MgRhSb in F-43m, cubic
functional: DFT (r2SCAN)
magnetic moment: 0.00 μB/formula unit

Cu3Er2RbSe5 in Cmcm, orthorhombic
functional: DFT (r2SCAN)
remark: 4f moments left out
total spin moment: 0.00 μB per formula unit

Ni2Au2Se5 in P2/m
functional: r²SCAN+rVV10
magnetic moment: 0.00 μB per formula unit

O17P8 in P21/m, monoclinic
functional: r²SCAN+rVV10
total spin moment: 0.00 μB/formula unit

In2MnO6Ti in P-6m2, hexagonal
functional: revPBE
remark: another spin order may be lower
total spin moment per formula unit: 3.95 μB

YTi3N5 in Cm
functional: DFT (r2SCAN)
net magnetic moment: 0.00 μB per formula unit

C3V2W in Amm2, orthorhombic
functional: HSE12s
remark: another spin order may be lower
total magnetic moment per formula unit: 1.95 μB

AlLiN2Sr in P2/m, monoclinic
functional: HSEsol
total magnetic moment: 0.00 μB/formula unit

zinc iodate in P21, monoclinic
functional: r²SCAN+D4
magnetic moment: 0.00 μB/formula unit

Li2TiN2 in P-4m2
functional: hybrid DFT (HSE06)
magnetic moment: 0.00 μB/formula unit

α-molybdic oxide
functional: DFT (r2SCAN)
magnetic moment per formula unit: 0.00 μB

B2K2MnO6 in R-3m, rhombohedral
functional: DFT (r2SCAN)
net magnetic moment: 0.00 μB per formula unit